Simulation summary

Formula	Space group	System	Theory	Remark	Result
RbBe2ScCl8	R-3	-	r2SCAN+rVV10 shifted to the HSE06 gap	-	long-wavelength refractive index 1.77; high-frequency dielectric constant ε∞ 3.12; index of refraction at 589 nm 1.80; Δn(λ → ∞) 0.008; birefringence Δn at 589 nm 0.010; Abbe no. 34
BaCu2Al	R-3m	-	r²SCAN	-	cell length a 4.302 Å; lattice constant c 17.20 Å; mass density 5.267 g/cm3; mean NN distance 2.670 Å; shortest Al–neighbor distance in the first coordination shell 2.502 Å; longest center-to-vertex distance in the Al coordination polyhedron 2.502 Å
ZnAl4S7	Pmn2_1	-	r2SCAN+rVV10 and r2SCAN	signs depend on the cell's orientation	d15 -1.8 pC/N; d24 -8.2 pC/N; d31 -0.5 pC/N; d32 -0.9 pC/N; d33 2.9 pC/N
Mg2Si2Bi3Sb	C2	-	r²SCAN	-	CBM effective mass 0.03 m₀
Cu2GaAlSe2S2	C2	-	r²SCAN	-	magnetic moment 0.00 Bohr magnetons per atom
MnGeO4	Pmma	-	r²SCAN	-	spin-spiral energy gain over the lowest collinear state 2.9 meV per magnetic atom; spin-spiral rotation angle per unit length 285 ° per nm; spin-spiral wavelength λ 13 Å; angular deviation δθ from collinearity for the nearest twisted spin pair in the magnetic spiral 82 deg
Sc4InGaC2	P-6m2	-	r²SCAN	-	Sc 3d partial density of states at the Fermi level per eV per Sc atom 0.32; In 5s partial density of states at the Fermi level per eV per In atom 0.063; In 5p partial density of states at the Fermi level per eV per In atom 0.92; Ga 4s partial density of states at the Fermi level per eV per Ga atom 0.051; Ga 4p partial density of states at the Fermi level per eV per Ga atom 0.40; C 2p partial density of states at the Fermi level per eV per C atom 0.036
SnSe	R-3m	start: HSE06	G₀W₀@HSE06 with spin-orbit coupling	-	class margin from G₀W₀ quasiparticle energies 0.17 eV; E_inv (G0W0, negative for inverted bands) 0.17 eV
InMoO4	P2_1/c	at 600 kelvin	r2SCAN+U	-	frequency at 50% cumulative lattice thermal conductivity 66 1/cm; frequency at 90% cumulative lattice thermal conductivity 229 1/cm
BaMnPF	P4/nmm	-	r²SCAN	-	bandgap pressure coefficient αP -31.2 meV/GPa; computed change in band gap per unit volumetric strain 1.79 eV; computed V(∂Eg^dir/∂V) 1.61 eV; log-log slope of magnetic moment versus volume 0.37; hydrostatic bulk modulus 57.3 GPa
rubidium triborate	P2_12_12_1	-	HSE06	-	computed E_gap 7.34 eV
KMnPuCl6	P-31c	-	r2SCAN+U	-	minimum Mn–Cl interatomic distance 2.56 Å; minimum Pu–Cl interatomic distance 2.74 Å; minimum K–Cl interatomic distance 3.15 Å
CuAu-ordered Ga2SbAs	P-4m2	at 300 K	r2SCAN+rVV10	-	median heat-carrier MFP 210 nm; κ-weighted median phonon speed 2.3 km s⁻¹; thermal-conductivity-weighted median phonon lifetime 94 ps
MgZnO2	Pmc2_1	lithium substitutional on zinc (LiZn)	DD-RSH-CAM	further charges may be stable	FWHM at 300 K of the luminescence from electron capture by a centre of charge 0 0.74 eV
InSbS3	Pnma	-	r2SCAN + SOC	-	equilibrium electron-hole pair density of the undoped crystal at 900 K 8.6e+15 cm⁻³
YRuIr	Imma	-3% biaxial strain in the (001) plane	r2SCAN+SOC	-	atomic volume 17.4 Å^3/atom